Calculated properties

monoclinic C22H18B2 (P21/c, monoclinic), at a pressure of 8 GPa by r2SCAN+D3(BJ) => electron effective mass 1.24 m_e
triclinic C8H6N4 (P-1, triclinic) by r2SCAN+rVV10 => electron effective mass 14.00 m_e
cubic NPSr3 (Pm-3m, cubic) by r2SCAN+rVV10 => electron effective mass 0.37 m_e
cubic B7BrCr3O13 by r2SCAN+U => electron effective mass 30.00 m_e